Within r2SCAN+rVV10, NaNbS3 [R-3] is found to have a cell volume (hexagonal axes) of 669.6 Å³ and a number of formula units Z of 6.

orthorhombic dicalcium germanide was studied in vdW-DF2, where its unit cell volume (Z = 4) equals 349.0 Å³ and its volume per atom equals 29.08 Å³.

Within DFT-PBE, Rb2Pd3Se4 [Fddd] is found to have a unit cell volume of 2065 Å³, a number of formula units Z of 8 and a volume per atom of 28.68 Å³.

Within DFT (r2SCAN), Pb3Nb2SnO9 [P-3m1] is found to have a unit cell volume (15 atoms) of 202.9 Å³.

Within DFT (r2SCAN), Zr3VNi8Ga4 [Pm-3m] is found to have a volume of the unit cell of 215.2 Å³ and a number of formula units Z of 1.

Within DFT (r2SCAN), CaNi3Se4 [P21/c] is found to have a volume of the conventional unit cell of 1206 Å³, a number of atoms in the cell of 64 and a volume per atom of 18.85 Å³.

Na5TiNb3O12 [P3] was studied in DFT-PBEsol, where its cell volume (Z = 1) equals 253.5 Å³.

Within DFT (r2SCAN), LuScPt2Sb2 [P-4m2] is found to have a unit cell volume of 132.5 Å³ and a number of atoms in the cell of 6.